Computed values

[HSE06] Hf3 Ta1 V2 (space group #99): unit cell volume = 112.9 Å³, number of atoms in the cell = 6
[PBE+U] Fe4 O8 V1 Zn1 (space group #44): cell volume = 313.6 Å³, number of atoms in the cell = 28
[r²SCAN] Cu2 Li2 O3 (space group #2): unit cell volume (14 atoms) = 135.0 Å³
[r²SCAN] As3 Be2 P1 Si2 (space group #5): cell volume V (16 atoms) = 293.9 Å³
[r²SCAN] Lu1 O6 Sr2 Ta1 (space group #12): unit cell volume (20 atoms) = 276.0 Å³
[PBEsol] CaHfN2 (space group P4/nmm): conventional cell volume = 123.5 Å³, number of atoms in the cell = 8
[SevenNet-l3i5 (machine-learned potential)] Al1 As1 V6 (space group #200): unit-cell volume (8 atoms) = 109.6 Å³
[r²SCAN] Al3 C3 La2 Zr4 (space group #12): unit-cell volume (24 atoms) = 457.0 Å³
[r²SCAN] Ni1 Pd2 Rh1 (space group #8): cell volume (8 atoms) = 110.2 Å³
[PBEsol] SnGe3STeSe2 (space group Aem2): unit-cell volume = 752.3 Å³, number of formula units Z = 4
[SevenNet-l3i5 (machine-learned potential)] RhCu5 (space group P2/m): volume of the conventional unit cell (6 atoms) = 74.42 Å³
[PET-OMat-S (machine-learned potential)] TaMoCo5Pt (space group P1): unit cell volume = 299.1 Å³, number of formula units Z = 3